Calculated properties

LDA, of the electrons alone, at long wavelengths gives Ba2ScPaO6 (C2/m) an index of refraction of 2.177 and a linear birefringence of 0.024. r2SCAN+rVV10 predicts that Nd(HSeO₃)(SeO₃)·2H₂O (No. 19) has a hole density-of-states effective mass of 5.4 m₀, an effective density of states in the valence band at 300 K of 3.1e+20 cm^-3 and a valence-band separation Ev1 − Ev2 of 0.00 eV. r2SCAN+U+rVV10 predicts that saltonseaite (K3NaMnCl6) (R-3c) has a magnitude of e²qQ/h at the Na site of 1.33 MHz, a highest ν_NQR(Na) of 0.666 MHz, a Mn-site Vzz of -0.47 ×10²¹ V/m², an EFG asymmetry (Mn) of 0.00, a magnitude of e²qQ/h at the Mn site of 3.72 MHz and a highest ν_NQR(Mn) of 1.12 MHz. r2SCAN gives Ru₆Al₄SiGe (No. 12) an electronic DOS in a window of about ±0.4 eV centered on the Fermi energy of 0.540 states/eV per atom.